Calculated properties

HSEsol run on SnHfO₄ in No. 65 finished: formation energy from the elements = -2.7 eV/atom
r2SCAN + spin-orbit coupling run on Ti₄La₂O₁₁ in No. 15 finished: valence-band spin-splitting energy = 0.00 meV, coefficient α of the SOC-induced valence-band spin splitting = 0.00 eV Å, conduction-band spin splitting = 0.00 meV, conduction band spin splitting parameter αc = 0.00 eV Å
r2SCAN+rVV10 with HSE06 band edges run on Ag3NbS4 in P-43m, Nb on Ag's site finished: ZPL position for electron capture by a center of charge +1 = 1.65 eV, Franck–Condon relaxation energy on electron trapping by the +1 charge state = 0.06 eV, luminescence band maximum for radiative capture of an electron by the defect with charge +1 = 1.59 eV, emission linewidth at 300 K for electron capture by the +1 charge state = 0.13 eV
r2SCAN+U run on FeCaP₂O₇ in No. 2 finished: compression modulus = 78 GPa